Calculated properties

r2SCAN predicts that La3InAl8 [R3m] has a unit cell volume (hexagonal axes, Z = 3) of 787.0 Å³.
HSE06 predicts that Li₂MgCoF₆ [R3, rhombohedral] has a conventional cell volume (hexagonal axes) of 308.0 Å³ and a number of formula units Z of 3.
r²SCAN+rVV10 predicts that La₂SnCl₂ [P-3m1, trigonal] has a volume of the unit cell (Z = 1) of 152.6 Å³.
PBE gives Li₂NiIn [F-43m, cubic] a unit-cell volume (16 atoms) of 240.3 Å³.
PET-OMat-S (machine-learned potential) gives monoclinic Ba₂BiTaO₆ a unit cell volume of 324.6 Å³, a number of formula units Z of 2 and a volume per atom of 16.23 Å³.
PET-MAD-S 1.6 (machine-learned potential) gives NaTe [R3m, rhombohedral] a volume of the conventional unit cell (hexagonal axes) of 386.7 Å³ and a number of atoms in the cell of 12.
r2SCAN predicts that CaY₄AgAlBi [P4/mbm, tetragonal] has a volume of the conventional unit cell (Z = 4) of 888.3 Å³.
vdW-DF-cx predicts that IrTe2 [P-3m1] has a cell volume of 71.97 Å³ and a number of formula units Z of 1.
r2SCAN gives Pb₃SnS₄ [Pmma, orthorhombic] a unit-cell volume of 423.8 Å³ and a number of formula units Z of 2.
HISS gives Pd₅Al [C2/m, monoclinic] a conventional cell volume of 175.2 Å³ and a number of formula units Z of 2.
PBE predicts that HfZr2NbO8 [P-4m2] has a cell volume (Z = 1) of 135.7 Å³.
r2SCAN predicts that Cd₂SbTaAs₄ [Pmm2, orthorhombic] has a unit cell volume (8 atoms) of 226.9 Å³.
SevenNet-l3i5 (machine-learned potential) gives U3O8 [Cmmm] a unit cell volume of 338.5 Å³ and a number of atoms in the cell of 22.
PET-OMAD-S (machine-learned potential) gives LiZrPdIn [F-43m, cubic] a volume of the unit cell of 271.1 Å³ and a number of atoms in the cell of 16.
r2SCAN predicts that ZrH [P4/nmm, tetragonal] has a volume of the unit cell of 52.92 Å³ and a number of formula units Z of 2.
vdW-DF-C09 predicts that Mg₂NiPd [Fm-3m, cubic] has a volume of the conventional unit cell (Z = 4) of 236.4 Å³ and a volume per atom of 14.78 Å³.